First-principles data

RbScPH (space group P63mc)
functional: PET-OMAD-S+D3(BJ) (machine-learned potential)
V/N: 24.0 Å³ per atom

Rb2CuBr2Cl2 (space group Cmce)
functional: r2SCAN+rVV10
E_hull: 0.0 meV atom⁻¹
cohesive energy: 3.16 eV atom⁻¹
density ρ: 3.75 g/cc

InGaZnO4 (space group P2/m), hafnium substituting for indium next to an interstitial fluorine atom (Hf_In–F_i), ordered alloy phase
functional: DFT-HSE06
remark: Hf_In–F_i(+2) can rearrange into a lower defect; Hf_In–F_i can rearrange into a lower defect
total spin moment for q = +2: 0 μB

CeBiNpN2 (space group I4mm)
functional: DFT-HSE06
calculated energy band gap: 0.00 eV

NiRuIr4 (space group Pmmm)
functional: DFT-r2SCAN
number of electrons in occupied 3d states per Ni atom: 8.8
occupied Ni 3d band centre relative to E_F: -2.02 eV
number of electrons in occupied 4d states per Ru atom: 7.2
occupied Ru 4d band centre relative to E_F: -3.26 eV
number of electrons in occupied 5d states per Ir atom: 7.8
occupied Ir 5d band centre relative to E_F: -3.97 eV

amorphous zinc indium tin oxide (In/(Zn+In+Sn) = 0.4, Sn/(Zn+In+Sn) = 0.1)
functional: r2SCAN+rVV10
remark: a learned potential made the glass; this method failed its lab check; its conductivities tend to be low
κ_AF at 100 K: 0.449 W m-1 K-1
κ_AF at 150 K: 0.580 W m-1 K-1
κ_AF at 200 K: 0.669 W m-1 K-1
κ_AF at 250 K: 0.730 W m-1 K-1
κ_AF at 400 K: 0.819 W m-1 K-1
κ_AF at 500 K: 0.846 W m-1 K-1

Mn2Co2NiRhAl2 (space group P-4m2)
functional: DFT-r2SCAN
bulk elastic modulus: 181 GPa

Rh5Al3 (space group Cmmm), +1% equibiaxial strain in (001)
functional: DFT-r2SCAN
calculated energy band gap: 0.00 eV

GdCr2Si2 (space group I4/mmm)
functional: DFT-r2SCAN
ρλ product along the least favorable axis: 23.5 ×10⁻¹⁶ Ω m²
spin polarisation of the current: -7 %

Sr4Y4Mn2Fe3Zr3O24(001) surface (space group P21/c)
functional: DFT-r2SCAN
surface energy per unit area: 1.16 J m-2

Sn2S3 (space group P21/m), T = 300 K
functional: r2SCAN+rVV10
a-axis lattice thermal conductivity: 1.2 W m-1 K-1
κ_ph ∥ b: 4.2 W m-1 K-1
phonon thermal conductivity parallel to c: 1.7 W m-1 K-1

Co2ZrAl (space group Fm-3m)
functional: DFT-r2SCAN
bulk elastic modulus: 150 GPa

ScVO4 (space group I41/amd), on the lattice of DyVO4
functional: DFT-PBEsol
lowest ω_opt(Γ) (< 0 if imaginary): 50.94 cm-1

Tl2SrUS4 (space group P2/m)
functional: r2SCAN+rVV10
net magnetic moment μ: 0.00 μB per atom

FeTaO4 (space group C2/m)
functional: r2SCAN+U
magnitude of the Fe spin magnetic moment with spin-orbit coupling: 3.91 μB

Hg3HfSe2Cl6 (space group P21/c)
functional: DFT-HSE06
calculated energy band gap: 3.98 eV